{"formula": "LiTb3MgNi3", "sg": "Cm", "xc": "r2SCAN", "remark": "4f levels left out", "calculated band gap [eV]": 0.00}
{"formula": "AgAuS", "sg": "P4₁22", "xc": "HSE06", "calculated band gap [eV]": 2.75}
{"formula": "Tl₂PbCl₆", "sg": "P2₁/c", "xc": "HSE06", "calculated band gap [eV]": 1.96}
{"formula": "Mo2SSe2Te", "sg": "P3m1", "case": "-1.5% biaxial strain in the (0001) plane", "xc": "HSE06@PBE", "calculated band gap [eV]": 0.84}